First-principles data

Compound, Space group, Functional, Result
potassium dithionate, P321, r2SCAN meta-GGA, conventional cell volume (Z = 3) 518.1 Å³
ZnCd3Te2Se2, Cmm2, r2SCAN+D3(BJ), volume of the unit cell (16 atoms) 475.4 Å³; volume per atom 29.71 Å³